Calculated properties

We ran PBEsol on cubic ZrH₂ and found that its unit-cell volume is 108.1 Å³, its number of atoms in the cell is 12 and its volume per atom is 9.008 Å³.